First-principles data

compound & space group & case & theory & remark & result \\
\hline
rhombohedral GeSeS$_2$ & R-3 & - & DFT-HSE06 & - & calculated minimum direct band gap 2.79 eV \\
monoclinic BaSe$_2$ & C2/c & $\mathrm{S_{Se}}$, at the allowed chemical potentials that minimize its formation energy & r²SCAN+rVV10 with HSE06 band edges & further charges may be stable & formation energy for E$_F$ in the middle of the band gap 0.13 eV \\
monoclinic As$_2$Se$_3$ & C2/m & - & r²SCAN+D3(BJ) & without LO-TO splitting & top zone-centre optical mode 252 1/cm \\
Bi2(SeO4)(TeO3)2 & C2/c & - & DFT-r2SCAN & - & upper limit of the phonon spectrum 895 1/cm; highest zone-centre LO frequency 895 1/cm; mean phonon frequency 331 1/cm; Debye temperature θ$_D$ from the average phonon frequency 635 K; width of the widest forbidden frequency range between phonon bands 93 1/cm; zero-point energy 61.6 meV per atom \\
tetragonal ZnNiGaAl & P4mm & - & MS0 & - & ΔH$_f$ -0.21 eV/atom \\
trigonal Ge$_7$Si$_9$ & P3m1 & - & N12 & - & calculated minimum vertical band gap 0.670 eV \\
monoclinic IrSbS$_4$ & C2/m & - & r²SCAN+rVV10 & - & Pugh's ductility index (B/G) 1.42; longitudinal wave speed c$_L$ 3.83 km s⁻¹; shear-wave speed c$_s$ 2.31 km s⁻¹; v$_m$ 2.55 km s⁻¹; Debye temperature 276 K; minimum phonon thermal conductivity 0.62 W/m-K \\
orthorhombic NbNiP$_2$ & Pnma & - & DFT-r2SCAN & - & ρ × λ (worst axis) 31.4 ×10⁻¹⁶ Ω m² \\
hexagonal Ag$_3$In & P6$_3$/mmc & - & DFT-r2SCAN & - & theoretical density 9.928 g/cm3; average distance from each atom to its closest neighbor 2.941 Å; a 5.934 Å; cell parameter along the c axis 4.809 Å; mean Ag-site bond distance (CN = 12) 2.958 Å \\
monoclinic Sb$_2$STe$_2$ & P2/m & under uniaxial strain of -1% in the [010] direction & PET-MAD-S 1.6+D3(BJ) (machine-learned potential) & - & strain-induced change in total energy 0.491 meV per atom; uniaxial stress (+ tensile, − compressive) -0.545 GPa \\
Sc2NiIrGa4 & Amm2 & - & DFT-r2SCAN & - & ħω_p 4.14 eV; root mean square (RMS) electron velocity on the Fermi surface 4.54 ×10⁵ m/s; ρλ 13.9 ×10⁻¹⁶ Ω m²; smallest intraband plasma frequency 3.43 eV; maximum Drude plasma frequency 4.99 eV; figure of merit ρλ along the optimal transport axis 10.1 ×10⁻¹⁶ Ω m² \\
monoclinic Y$_2$MnFeO$_6$ & P2$_1$/c & - & r²SCAN+U & - & longitudinal wave speed c$_L$ 7.07 km s⁻¹; shear-wave speed c$_s$ 3.70 km s⁻¹; v$_m$ 4.14 km s⁻¹; Debye temperature 550 K; minimum phonon thermal conductivity 1.6 W/m-K \\
tetragonal LaIrInGa$_4$ & P4/mmm & - & DFT-r2SCAN & - & In 5s PDOS per atom integrated over occupied states 1.0; normalized first moment of the occupied In 5s projected density of states about E$_F$ -5.35 eV; In 5p PDOS per atom integrated over occupied states 1.8; normalized first moment of the occupied In 5p projected density of states about E$_F$ -2.91 eV; Ga 4s PDOS per atom integrated over occupied states 1.1; normalized first moment of the occupied Ga 4s projected density of states about E$_F$ -6.39 eV \\
triclinic C$_{10}$H$_6$Br$_2$O$_2$S$_3$ & P-1 & - & r²SCAN+rVV10 & - & energy separation between the two highest valence bands 0.05 eV \\
tetragonal FeNiSi$_4$ & P4/mmm & (1 1 2) face, nonmagnetic calculation & DFT-r2SCAN & - & surface energy γ 1.76 J/m² \\
monoclinic CsKGeTeS$_2$ & C2/m & - & r²SCAN+rVV10 & - & calculated minimum direct band gap with spin-orbit coupling 1.85 eV \\
rhombohedral CoTi$_3$Te$_6$ & R-3 & - & DFT-r2SCAN & - & Co 3d PDOS per atom integrated over occupied states 7.8; normalized first moment of the occupied Co 3d projected density of states about E$_F$ -2.09 eV; Ti 3d PDOS per atom integrated over occupied states 2.8; normalized first moment of the occupied Ti 3d projected density of states about E$_F$ -2.35 eV; Te 5s PDOS per atom integrated over occupied states 1.8; normalized first moment of the occupied Te 5s projected density of states about E$_F$ -11.62 eV \\
film of tetragonal CuGaTe$_2$(103) on chalcopyrite CuInTe$_2$(103), coincidence cell 2 & - & - & r²SCAN+rVV10 with HSE06 band edges & not checked against measurements & E$_v$(film) - E$_v$(substrate) 0.07 eV; E$_c$(film) - E$_c$(substrate) 0.44 eV \\
tetragonal Mg$_2$TeSe & I-42d & $\mathrm{V_{Se}}$ & DD-RSH-CAM & - & (2+/0) defect level above the top of the valence band 2.14 eV; (2+/0) defect level below the bottom of the conduction band 1.88 eV; (0/1-) defect level above the top of the valence band 3.52 eV; (0/1-) defect level below the bottom of the conduction band 0.50 eV \\
trigonal SnMoS$_2$Se$_2$ & P-3m1 & - & rev-vdW-DF2 & - & density of states within about 0.2 eV of the Fermi energy 0.281 states/eV per atom \\
hexagonal Zr$_3$RhGa$_3$Ge$_2$ & P-62m & - & DFT-r2SCAN & - & electric field gradient (EFG) V$_{zz}$ at zirconium nuclei -2.44 ×10²¹ V/m²; asymmetry parameter of the electric field gradient at Zr 0.58; magnitude of e²qQ/h at the Zr site 10.4 MHz; highest zero-field quadrupole resonance frequency of the Zr nuclei 2.94 MHz; electric field gradient (EFG) V$_{zz}$ at rhodium nuclei 0.80 ×10²¹ V/m²; asymmetry parameter of the electric field gradient at Rh 0.00 \\
Hf2TiPd2Al5 & P4/mbm & - & DFT-r2SCAN & - & mean imaginary part of the interband dielectric function from 800 to 2500 nm 41 \\
monoclinic Ag$_2$Sn$_3$Br$_8$ & C2/m & - & r²SCAN+rVV10 & - & nearest-neighbour Ag–Br distance 2.64 Å; nearest-neighbour Sn–Br distance 2.92 Å \\
RbK2BAs2 & C2/c & - & r²SCAN+rVV10 & - & hole effective mass at 12° from [10−1] 0.70 mₑ; hole effective mass along [010] 1.3 mₑ; hole effective mass at 15° from [101] 2.6 mₑ \\